First-principles data

CaNi2SiP [P4/nmm] / DFT (r2SCAN) / net magnetic moment 0.00 μB per atom
Ca2LaPt2PdCd3 [Amm2] / DFT (PBEsol) / formation energy -0.72 eV per atom